Calculated properties

formula, symmetry, system, theory, isomer shift against EuF3 (Eu) [mm/s]
Ba2EuNbO6, Fm-3m, 151Eu Mössbauer spectrum, DFT-r2SCAN, 3.1